DFT results

Crystal	Theory	Spin magnetic moment of Eu [μ_B]
cubic EuTiO₃	r2SCANh	6.75